First-principles data

We ran MACE-MPA-0 (machine-learned potential) on indium antimonide [Pmmn, orthorhombic] and found that its unit cell volume is 114.4 Å³ and its number of atoms in the cell is 4. When Cu$_2$Zn$_3$ [R$\bar{3}$m, rhombohedral] is calculated with PET-MAD-S 1.6 (machine-learned potential), the unit cell volume (hexagonal axes) is 190.6 Å³, the number of atoms in the cell is 15 and the volume per atom is 12.71 Å³. When Ca$_3$PtGa$_3$Ge$_2$ [P$\bar{6}$2m, hexagonal] is calculated with r2SCAN meta-GGA, the cell volume V (Z = 1) is 181.3 Å³. When TaCr$_5$ [Cmmm, orthorhombic] is calculated with DFT (PBEsol), the unit cell volume (12 atoms) is 147.2 Å³ and the volume per atom is 12.26 Å³. We ran r²SCANh on Ba$_2$AcBiO$_6$ [Fm$\bar{3}$m, cubic] and found that its unit cell volume is 716.4 Å³ and its number of formula units Z is 4. When LaC9 [P6/mmm] is calculated with r2SCAN meta-GGA, the unit-cell volume (Z = 2) is 231.6 Å³. We ran r2SCAN meta-GGA on GeSiC$_2$ [P$\bar{4}$m2, tetragonal] and found that its cell volume is 44.40 Å³, its number of formula units Z is 1 and its volume per atom is 11.10 Å³. When RbLiFeTe2 [I-4m2] is calculated with r2SCAN meta-GGA, the unit cell volume is 298.7 Å³ and the number of atoms in the cell is 10. We ran r2SCAN meta-GGA on Zn2InMg [P-1] and found that its conventional cell volume is 75.63 Å³ and its number of atoms in the cell is 4. When cobalt sulfarsenide [Pmn2$_1$, orthorhombic] is calculated with r2SCAN meta-GGA, the unit cell volume (Z = 2) is 88.50 Å³. We ran r2SCAN meta-GGA on InGa3As4 [I-42m] and found that its unit-cell volume is 385.3 Å³ and its number of formula units Z is 2. When CaPb$_2$S$_3$ [I4/mmm, tetragonal] is calculated with optB88-vdW, the cell volume V is 307.3 Å³, the number of formula units Z is 2 and the volume per atom is 25.61 Å³.